{"compound": "GeO2 (germanium(IV) oxide)", "space_group": "C2, monoclinic", "method": "PET-OMAD-S (machine-learned potential)", "volume of the unit cell (24 atoms) [Å³]": 469.7}
{"compound": "YVO4 (yttrium vanadate)", "space_group": "P4/nbm, tetragonal", "method": "PET-OMAD-S (machine-learned potential)", "volume of the unit cell [Å³]": 137.8, "number of atoms in the cell": 12}
{"compound": "Fe3Pt", "space_group": "I4/mmm", "method": "MEAM (force field)", "volume of the unit cell (Z = 4) [Å³]": 201.4, "volume per atom [Å³]": 12.59}
{"compound": "ZnPo (zinc polonide)", "space_group": "Fm-3m, cubic", "method": "LDA", "volume of the unit cell [Å³]": 195.7, "number of atoms in the cell": 8}
{"compound": "Mg8Hg7SiO16", "space_group": "C2/m, monoclinic", "method": "B3LYP", "volume of the unit cell [Å³]": 877.4, "number of atoms in the cell": 64, "volume per atom [Å³]": 13.71}
{"compound": "Li2Sr2Nb3O10", "space_group": "I4/mmm, tetragonal", "method": "r2SCAN+rVV10", "volume of the unit cell (34 atoms) [Å³]": 409.7, "volume per atom [Å³]": 12.05}
{"compound": "LiHfCu4", "space_group": "F-43m", "method": "HSE06", "volume of the unit cell (24 atoms) [Å³]": 336.5}
{"compound": "LuScSb", "space_group": "I4/mmm, tetragonal", "method": "r2SCAN", "volume of the unit cell (12 atoms) [Å³]": 293.9}
{"compound": "TlGaSeTe", "space_group": "Fmmm, orthorhombic", "method": "PBEsol", "volume of the unit cell (32 atoms) [Å³]": 883.9}
{"compound": "Mg30CoHfO32", "space_group": "P4/mmm, tetragonal", "method": "r2SCAN+U", "volume of the unit cell (Z = 1) [Å³]": 605.4}
{"compound": "CSi3", "space_group": "R3m, rhombohedral", "method": "GFN1-xTB (tight binding)", "remark": "doubtful: it relaxed to a cell whose proportions differ from the given one's by over 8%", "volume of the unit cell (hexagonal axes) [Å³]": 195.2, "number of atoms in the cell": 12}
{"compound": "CuCrO4 (cupric chromate)", "space_group": "Pnma, orthorhombic", "method": "r2SCAN+U+rVV10", "volume of the unit cell (24 atoms) [Å³]": 285.6}
{"compound": "CaSrZr2O6", "space_group": "P4/mmm, tetragonal", "method": "r2SCAN", "volume of the unit cell [Å³]": 140.8, "number of formula units Z": 1}
{"compound": "Cu2HgGeTe3Se", "space_group": "Cm, monoclinic", "method": "PET-MAD-S 1.6 (machine-learned potential)", "volume of the unit cell (Z = 2) [Å³]": 437.2}
{"compound": "LiAu2SbS4", "space_group": "I-4", "method": "SOGGA11", "volume of the unit cell [Å³]": 387.4, "number of atoms in the cell": 16}
{"compound": "TlZnCl3", "space_group": "C2/m, monoclinic", "method": "HSE06", "volume of the unit cell (20 atoms) [Å³]": 605.3, "volume per atom [Å³]": 30.27}